Simulation summary

| formula | space group | theory | result |
|---|---|---|---|
| Tl2PbO2 | Cmcm | r²SCAN+rVV10 | net moment per formula unit 0.00 μB |
| Hg2 O4 Si1 | P4₂/n, tetragonal | HSE06 | net moment 0.00 μB/formula unit |
| BaAc5Sb2Te4 | P4/mmm | r²SCAN+rVV10 | total spin moment per formula unit 0.00 μB |
| Ga1 Ir1 Sc2 | P4/mmm, tetragonal | r²SCAN | net moment 0.00 μB/formula unit |